DFT results

Y4ZrRuRhN [C2] by PBEsol → square-wire resistivity ρ (w = 8 nm, T = 300 K) 151.8 uOhm cm